Simulation summary

[DFT-PBEsol] Li4Na2HgPb (P4/mmm): volume of the unit cell = 164.0 Å³, number of atoms in the cell = 8
[hybrid DFT (HSE06)] triclinic CsAlC2S2O4 (P-1, no. 2): volume of the unit cell (Z = 1) = 178.8 Å³
[r2SCAN+rVV10] trigonal KTlTeCl6 (P312, no. 149): volume of the unit cell = 298.9 Å³, number of atoms in the cell = 9
[DFT (r2SCAN)] tetragonal Rb2SeCl4Br2 (I4/mmm, no. 139): volume of the unit cell = 540.4 Å³, number of formula units Z = 2
[DFT (r2SCAN)] monoclinic Ga4Al2SbAs5 (C2, no. 5): volume of the unit cell = 467.7 Å³, number of atoms in the cell = 24
[DFT (LDA)] monoclinic Sb3AlNAs3 (Cm, no. 8): volume of the unit cell (Z = 2) = 378.9 Å³
[r2SCAN+rVV10] trigonal Ca2HgSn3As2Se2 (P-3m1, no. 164): volume of the unit cell (10 atoms) = 273.9 Å³
[PET-OMAD-S (machine-learned potential)] tetragonal In5P2As2Sb (I-4m2, no. 119): volume of the unit cell = 564.7 Å³, number of atoms in the cell = 20
[PET-MAD-S 1.6 (machine-learned potential)] hexagonal CaCuAs (P-62m, no. 189): volume of the unit cell (Z = 3) = 170.0 Å³, volume per atom = 18.89 Å³
[SCAN+rVV10] monoclinic Ga2TeSe (P2/m, no. 10): volume of the unit cell = 220.1 Å³, number of formula units Z = 2
[MACE-MPA-0 (machine-learned potential)] tetragonal MnFe4Co2Pd (I4/mmm, no. 139): volume of the unit cell (16 atoms) = 196.5 Å³
[DFT (r2SCAN)] V2AsSe (P-6m2): volume of the unit cell = 70.24 Å³, number of formula units Z = 1